{"formula": "rhombohedral Ni₃Fe₆SmGd₂", "sg": "R3̄m, rhombohedral", "xc": "PBE+U", "volume of the conventional unit cell (hexagonal axes, Z = 3) [Å³]": 557.3}